DFT results

Compound & Symmetry & Functional & Result \\
\hline
inverse Heusler Fe$_2$CoAl & - & r²SCAN & magnetisation 1.54 T; spin polarisation at Fermi level -56 % \\
K$_2$SrPuF$_8$ & I$\bar{4}$m2, tetragonal & r²SCAN+U & magnetisation 0.24 T \\
Ni$_2$Pt & Pm, monoclinic & r²SCAN & magnetisation 0.63 T; spin polarisation at Fermi level -74 % \\
Mn$_3$VTe$_8$ & R$\bar{3}$m, rhombohedral & r²SCAN+rVV10 & magnetisation 0.39 T; spin polarisation at Fermi level 57 % \\
Mn$_5$Ti(PO$_4$)$_6$ & P1, triclinic & r²SCAN+U & magnetisation 0.35 T \\
RbAm(CO$_3$)$_2$ & C2/c, monoclinic & r²SCAN & magnetisation 0.49 T \\
Ag$_2$IrBr$_4$F$_2$ & C2/m, monoclinic & r²SCAN+rVV10 & magnetisation 0.059 T; spin polarisation at Fermi level -93 % \\
Rb$_3$LaU$_2$S$_6$ & C2/m, monoclinic & r²SCAN+rVV10 & magnetisation 0.20 T \\
double perovskite Sr$_2$FeIrO$_6$ & P2$_1$/c, monoclinic & r²SCAN+U & magnetisation 0.67 T; spin polarisation at Fermi level -100 % \\
CaV$_3$O$_8$ & C2/m, monoclinic & r²SCAN+U & magnetisation 0.073 T \\
KEuF$_4$ & Pnma, orthorhombic & r²SCAN & magnetisation 0.80 T \\
LaNi$_3$ & R$\bar{3}$m, rhombohedral & r²SCAN & magnetisation 0.057 T; spin polarisation at Fermi level -53 % \\
Rb$_2$CeScS$_4$ & P2/m, monoclinic & r²SCAN+rVV10 & magnetisation 0.054 T \\
CsRbNbCl$_6$ & P$\bar{3}$1c, trigonal & r²SCAN+rVV10 & magnetisation 0.037 T \\
Fe$_4$Pd$_5$Ag & P4/mmm, tetragonal & r²SCAN & magnetisation 1.17 T; spin polarisation at Fermi level -64 % \\
Fe$_5$Al$_2$SiB$_2$ & Pm, monoclinic & r²SCAN & magnetisation 0.049 T; spin polarisation at Fermi level -11 % \\
Cu$_3$GeF$_8$ & C222, orthorhombic & r²SCAN & magnetisation 0.072 T; spin polarisation at Fermi level -100 % \\
Eu11Cd6Sb12 & C2/m & r²SCAN+rVV10 & magnetisation 1.03 T; spin polarisation at Fermi level 83 % \\
VRuPt$_2$ & Pmmn, orthorhombic & r²SCAN & magnetisation 0.13 T; spin polarisation at Fermi level -13 % \\
V$_2$Ni$_6$Ru & C2/m, monoclinic & r²SCAN & magnetisation 0.20 T; spin polarisation at Fermi level -35 % \\
K6Na2MnW6O24·12H2O & R-3m & r²SCAN+U & magnetisation 0.039 T \\
ScTiP & P4/nmm, tetragonal & r²SCAN & magnetisation 0.10 T; spin polarisation at Fermi level -12 % \\
FeCo$_6$ & I4/mmm, tetragonal & r²SCAN & magnetisation 2.15 T; spin polarisation at Fermi level -68 % \\
Bi$_2$CrSe$_4$ & C2/m, monoclinic & r²SCAN+rVV10 & magnetisation 0.26 T; spin polarisation at Fermi level 100 % \\